Computed values

Q: What does r2SCAN+rVV10 give for RuBi4I2 [I4/m] (at a temperature of 300 K)?
A: The frequency below which heat is carried (50%) is 18 cm-1 and the frequency below which heat is carried (90%) is 93 cm-1.

Q: What does r²SCAN give for Ag3Sn2Ge3P6 [I-43m] (at a temperature of 300 K)?
A: The frequency below which heat is carried (50%) is 35 cm-1 and the frequency below which heat is carried (90%) is 279 cm-1.

Task: estimate the r²SCAN result for SrMg3Si2 [C2/m] (at a temperature of 600 K).
Answer: frequency below which heat is carried (50%) 50 cm-1 and frequency below which heat is carried (90%) 159 cm-1

Q: What does r2SCAN+rVV10 give for ThOTe (thorium oxytelluride) [P4/nmm] (at a temperature of 600 K)?
A: The frequency below which heat is carried (50%) is 65 cm-1 and the frequency below which heat is carried (90%) is 283 cm-1.

Task: estimate the r²SCAN result for ordered ZnSe0.25S0.75 [P-43m] (at a temperature of 600 K).
Answer: frequency below which heat is carried (50%) 45 cm-1 and frequency below which heat is carried (90%) 86 cm-1

Task: estimate the r2SCAN+rVV10 result for SrSb [P-62m] (at 300 K).
Answer: frequency below which heat is carried (50%) 42 cm-1 and frequency below which heat is carried (90%) 103 cm-1

Task: estimate the r²SCAN result for ZnTi(BO3)2 [P21/c] (at a temperature of 600 K).
Answer: frequency below which heat is carried (50%) 105 cm-1 and frequency below which heat is carried (90%) 494 cm-1

Task: estimate the r²SCAN result for L12 Pt3Ag [Pm-3m] (at a temperature of 300 K).
Answer: frequency below which heat is carried (50%) 61 cm-1 and frequency below which heat is carried (90%) 120 cm-1